1. Ni<sub>4</sub>Sr<sub>4</sub>Ge (P3m1, #156): r2SCAN meta-GGA volume of the conventional unit cell 250.0 Å³, number of formula units Z 1
2. SnPbSSe (R3m, #160): GGA-PBEsol volume of the conventional unit cell (hexagonal axes, Z = 3) 311.8 Å³, volume per atom 25.98 Å³
3. ordered YSi<sub>0.75</sub>Ge<sub>0.25</sub> (Cm, #8): r2SCAN meta-GGA volume of the conventional unit cell 351.5 Å³, number of atoms in the cell 16, volume per atom 21.97 Å³
4. GaZnPt (P4<sub>2</sub>/mmc, #131): r2SCAN meta-GGA volume of the conventional unit cell (6 atoms) 103.5 Å³
5. Co<sub>2</sub>La (R3m, #160): r2SCAN meta-GGA volume of the conventional unit cell (hexagonal axes, 18 atoms) 301.5 Å³
6. In<sub>2</sub>PAs (R3m, #160): GGA-PBE volume of the conventional unit cell (hexagonal axes) 335.6 Å³, number of formula units Z 3
7. Al<sub>2</sub>GaInO<sub>6</sub> (R3, #146): PBE+D3(BJ) volume of the conventional unit cell (hexagonal axes) 296.1 Å³, number of formula units Z 3
8. Mo<sub>4</sub>TiZrN<sub>6</sub> (P-3m1, #164): GGA-PBEsol volume of the conventional unit cell 120.4 Å³, number of formula units Z 1, volume per atom 10.03 Å³
9. WTa<sub>2</sub>TiS<sub>8</sub> (P2/m, #10): DFT-LDA volume of the conventional unit cell 208.3 Å³, number of formula units Z 1
10. Al<sub>2</sub>MgSiO<sub>6</sub> (R3, #146): HSE06 hybrid DFT volume of the conventional unit cell (hexagonal axes) 256.9 Å³, number of formula units Z 3
11. Mo2CoNiPt3 (P21/m): r2SCAN meta-GGA volume of the conventional unit cell 196.4 Å³, number of formula units Z 2, volume per atom 14.03 Å³
12. WSiC2 (Cm): SevenNet-0 (machine-learned potential) volume of the conventional unit cell (Z = 6) 275.6 Å³
13. CoSeCl (P3m1, #156): r²SCAN+rVV10 volume of the conventional unit cell 56.85 Å³, number of formula units Z 1
14. ordered PbZr<sub>0.5</sub>Ti<sub>0.5</sub>O<sub>3</sub> (Amm2, #38): GGA-PBEsol volume of the conventional unit cell (20 atoms) 268.8 Å³
15. Sc<sub>7</sub>Bi<sub>8</sub>PbTe<sub>24</sub> (R3m, #160): r²SCAN+rVV10 volume of the conventional unit cell (hexagonal axes) 3943 Å³, number of atoms in the cell 120
16. ZnPt<sub>2</sub>Ca<sub>2</sub> (Immm, #71): HSE06 hybrid DFT volume of the conventional unit cell (Z = 2) 211.9 Å³
17. CrMnSe<sub>4</sub> (C2/m, #12): r²SCAN+rVV10 volume of the conventional unit cell (Z = 2) 246.6 Å³, volume per atom 20.55 Å³
18. Zn<sub>3</sub>CdS<sub>2</sub>Se<sub>2</sub> (R3m, #160): MS0 volume of the conventional unit cell (hexagonal axes) 543.5 Å³, number of formula units Z 3
19. Fe<sub>2</sub>Mn<sub>3</sub>B<sub>2</sub> (C2/c, #15): r2SCAN meta-GGA volume of the conventional unit cell (Z = 4) 290.1 Å³
20. AlScBi<sub>2</sub>O<sub>6</sub> (R3, #146): HSE06 hybrid DFT volume of the conventional unit cell (hexagonal axes) 374.7 Å³, number of formula units Z 3
21. Fe<sub>6</sub>TeSe<sub>5</sub> (R3, #146): r2SCAN meta-GGA volume of the conventional unit cell (hexagonal axes) 662.6 Å³, number of atoms in the cell 36
22. Ba<sub>2</sub>SbCl (Pnma, #62): r²SCAN+rVV10 volume of the conventional unit cell 626.1 Å³, number of formula units Z 4
23. monoclinic NiP2 (C2/c): r²SCAN+rVV10 volume of the conventional unit cell (12 atoms) 174.1 Å³
24. SnCr<sub>2</sub>Nb<sub>6</sub> (Imm2, #44): rMS-RPBEl volume of the conventional unit cell 302.4 Å³, number of atoms in the cell 18